Calculations on Os and Si on each other's sites in DyOs2Si2 (space group I4/mmm) (charge: 0) with r²SCAN yield a defect formation energy E_form of a closely spaced antisite pair of 2.72 eV. With r²SCAN, we obtain for Co and Si on each other's sites in HfCo2Si2 (space group I4/mmm) (charge: 0) a defect formation energy E_form of a closely spaced antisite pair of 2.74 eV. With r²SCAN, we obtain for a single B ↔ Fe site swap in tetragonal Fe2B (space group I4/mcm) (charge: 0) a defect formation energy E_form of a closely spaced antisite pair of 3.03 eV.